Within DFT-r2SCAN, AgPd5As in P4/mmm (remark: metallic, and in good metals electrons carry most of the heat) is found to have a bulk over shear modulus of 3.27, a longitudinal sound speed of 4.51 km/s, a transverse sound speed of 2.10 km/s, a mean sound speed of 2.36 km/s, a Debye temperature of 279 K and a minimum lattice thermal conductivity of 0.76 W/(m K). Within DFT-r2SCAN, K3H5P4O14 in C2/c is found to have a bulk over shear modulus of 1.61, a longitudinal sound speed of 4.30 km/s, a transverse sound speed of 2.50 km/s, a mean sound speed of 2.78 km/s, a Debye temperature of 356 K and a minimum lattice thermal conductivity of 0.96 W/(m K). Sn3Rh4MgBa2 in P-4m2 was studied in DFT-r2SCAN (remark: metallic, and in good metals electrons carry most of the heat), where its bulk over shear modulus equals 2.77, its longitudinal sound speed equals 4.05 km/s, its transverse sound speed equals 2.00 km/s, its mean sound speed equals 2.24 km/s, its Debye temperature equals 235 K and its minimum lattice thermal conductivity equals 0.55 W/(m K). Cu2ZrTeSeS in C2/m was studied in DFT-r2SCAN, where its bulk over shear modulus equals 2.12, its longitudinal sound speed equals 3.59 km/s, its transverse sound speed equals 1.93 km/s, its mean sound speed equals 2.16 km/s, its Debye temperature equals 226 K and its minimum lattice thermal conductivity equals 0.51 W/(m K). BiPr2N in P4/nmm was studied in r2SCAN+rVV10 (remark: metallic, and in good metals electrons carry most of the heat), where its bulk over shear modulus equals 2.77, its longitudinal sound speed equals 3.55 km/s, its transverse sound speed equals 1.75 km/s, its mean sound speed equals 1.97 km/s, its Debye temperature equals 196 K and its minimum lattice thermal conductivity equals 0.44 W/(m K). AlRhYb in Pnma was studied in DFT-r2SCAN (remark: metallic, and in good metals electrons carry most of the heat), where its bulk over shear modulus equals 2.82, its longitudinal sound speed equals 4.08 km/s, its transverse sound speed equals 2.00 km/s, its mean sound speed equals 2.25 km/s, its Debye temperature equals 253 K and its minimum lattice thermal conductivity equals 0.64 W/(m K). Within r2SCAN+rVV10, C12H17OP in P21 is found to have a bulk over shear modulus of 3.38, a longitudinal sound speed of 3.59 km/s, a transverse sound speed of 1.65 km/s, a mean sound speed of 1.86 km/s, a Debye temperature of 271 K and a minimum lattice thermal conductivity of 0.91 W/(m K). Within DFT-r2SCAN, Zr4CuS8 in F-43m (remark: metallic, and in good metals electrons carry most of the heat) is found to have a bulk over shear modulus of 2.05, a longitudinal sound speed of 5.19 km/s, a transverse sound speed of 2.82 km/s, a mean sound speed of 3.15 km/s, a Debye temperature of 336 K and a minimum lattice thermal conductivity of 0.77 W/(m K).